First-principles data

SevenNet-l3i5 (machine-learned potential) predicts that WRh3Al4 (space group Pmmm) has a heat of formation of -0.76 eV per atom.

r2SCAN+rVV10 predicts that Cs₄CeAc₃Se₈ (space group No. 166) has a mean Bader basin volume V_Bader of Cs of 39.9 Å³, a mean Bader basin volume V_Bader of Ce of 22.3 Å³, a mean Bader basin volume V_Bader of Ac of 26.3 Å³ and a mean Bader basin volume V_Bader of Se of 42.1 Å³.

r2SCAN+rVV10 predicts that melt-quenched amorphous Ge₃₇Te₄₈Se₁₅ (remark: a learned potential made the glass) has a density of 5.222 g cm⁻³, an E of 22.980 GPa, an average atomic coordination of 2.747, a mean bond length ⟨d⟩ of 2.603 Å and a formation energy per atom (E_form) of -0.003 eV per atom.

r2SCAN+rVV10 gives K₇O₂I₃ (space group No. 65) a V_zz(O) of -0.85 ×10²¹ V/m², an EFG asymmetry (O) of 0.10, an O quadrupolar coupling magnitude of 0.523 MHz and a maximum oxygen nuclear quadrupole resonance (NQR) frequency of 0.157 MHz.

DFT-r2SCAN gives CaMgSn (space group No. 189) an elastic stiffness C11 of 90.8 GPa, an elastic stiffness C12 of 17.9 GPa, an elastic stiffness C13 of 23.0 GPa, an elastic stiffness C33 of 92.9 GPa and an elastic stiffness C44 of 40.4 GPa.

BEEF-vdW predicts that NbFeIrNi (space group No. 47) has a density of states within about 0.4 eV of the Fermi energy of 0.618 states/eV per atom, a spin polarization near the Fermi level of -45.52 % and a largest on-site spin moment of 1.947 Bohr magnetons.

DFT-r2SCAN predicts that Co3P2 (space group P-4m2) has an average QTAIM charge of Co of 0.24 e and an average QTAIM charge of P of -0.36 e.

DFT-r2SCAN predicts that Ag₂MnAlS₄ (space group No. 5) has a lattice parameter a of 7.975 Å, a b lattice parameter of 10.79 Å, a c-axis lattice parameter of 5.639 Å, a density of 4.117 g cm⁻³, an average nearest-neighbour interatomic distance of 2.334 Å and a mean Mn–neighbor distance (4 nearest neighbors) of 2.349 Å.

r2SCAN+U predicts that Ce₂Cl₅F₂ (space group No. 65) has a fully spin-polarised energy range at the top of the valence band of 0.62 eV and an opposite-spin CBM relative to the overall CBM of 1.57 eV.

DFT-r2SCAN gives Ni3In2Sn (space group P6/mmm) a heat of formation of -0.21 eV per atom.

DFT-r2SCAN predicts that ScMgNi₂ (space group No. 123) has an elastic stiffness C11 of 139 GPa, an elastic stiffness C12 of 89.1 GPa, an elastic stiffness C13 of 82.1 GPa, an elastic stiffness C33 of 136 GPa, an elastic stiffness C44 of 53.0 GPa and an elastic stiffness C66 of 72.1 GPa.

r2SCAN+rVV10 predicts that Y₂ZrSe₅ (space group No. 63) has an E_above_hull of 119 meV/atom, a cohesive energy of 5.36 eV per atom and a density of 4.55 g cm⁻³.